Simulation summary

GeHPO₃ (Pc) was studied in DFT (r2SCAN), where its conventional cell volume (Z = 2) equals 194.0 Å³. BaAg₂In₂ (P4/nmm) was studied in DFT (r2SCAN), where its conventional cell volume equals 270.1 Å³, its number of atoms in the cell equals 10 and its volume per atom equals 27.01 Å³. Pb₄STe₂Se (C2/m) was studied in DFT (r2SCAN), where its conventional cell volume (16 atoms) equals 500.8 Å³. Within HSEsol+SOC, Zn₂SiO₄ (Fd3̄m) is found to have a conventional cell volume of 528.5 Å³ and a number of atoms in the cell of 56. Within PBE+D3, hexagonal Mn₅Si₃ is found to have a conventional cell volume (Z = 2) of 178.7 Å³. Mo₂SiGe (Pmmm) was studied in DFT (r2SCAN), where its conventional cell volume equals 59.43 Å³ and its number of formula units Z equals 1. Within DFT (r2SCAN), La₄Mg₃Al (R3̄m) is found to have a conventional cell volume (hexagonal axes) of 728.2 Å³ and a number of formula units Z of 3. Within PET-OMAD-S (machine-learned potential), delafossite AgInO2 (R-3m) is found to have a conventional cell volume (hexagonal axes, Z = 3) of 176.1 Å³.